Computed values

MgGaF5 in C2221, Er on Mg's site by r2SCAN with HSE06 band edges -> zero-phonon line for hole capture in charge state 0 6.84 eV, reorganisation energy λ for hole capture by a centre of charge 0 2.54 eV, average phonon energy ⟨ħω⟩ for hole trapping at a defect of charge 0 52 meV, lower bound on the Huang–Rhys factor S for hole capture in charge state 0 49.0, classical nonradiative hole-trapping barrier (defect charge 0 before capture) 1.82 eV, emission peak energy for radiative hole capture in charge state 0 4.30 eV
AlO6ScTe in P-31c, #163, magnesium replacing aluminum by r2SCAN with HSE06 band edges (remark: further charges may be stable) -> E_ZPL (electron capture, initial charge 0) 4.09 eV, lattice relaxation energy for electron capture by the 0 charge state 1.23 eV, mean phonon energy E_ph for capture of an electron by the 0 charge state 58 meV, Huang–Rhys factor (lower bound) for electron capture in the 0 charge state 21.3, classical barrier for nonradiative electron capture in the 0 charge state 1.66 eV, E_em (radiative e⁻ capture, initial charge 0) 2.86 eV
CdMg2S3 in Fdd2, #43, vacancy on the sulfur sublattice, 16b (0.01, 0.08, 0.88) by r2SCAN with HSE06 band edges (remark: further charges may be stable) -> zero-phonon line for hole capture in charge state +1 2.08 eV, average phonon energy ⟨ħω⟩ for hole trapping at a defect of charge +1 17 meV, classical nonradiative hole-trapping barrier (defect charge +1 before capture) 0.15 eV
Sc2S3 in Fddd, Sc vacancy, site 16g at 0.12 0.12 0.38 by r2SCAN with HSE06 band edges -> zero-phonon line for hole capture in charge state 0 1.21 eV, classical nonradiative hole-trapping barrier (defect charge 0 before capture) 0.00 eV